Crystal	Symmetry	Functional	Result
Na2H4TeO6	C2/c	r2SCAN	electronic part of the relative permittivity (εel) 2.60
monoclinic NaClO2	C2/c	r2SCAN	electron effective mass mn* (density of states) 1.7 m_e; CB effective density of states at 300 K 5.8e+19 cm⁻³; E_CB2 − E_CB1 0.00 eV; hole effective mass 5.9 m_e; density-of-states mass md* for holes 6.4 m_e; NV (300 K) 4.1e+20 cm⁻³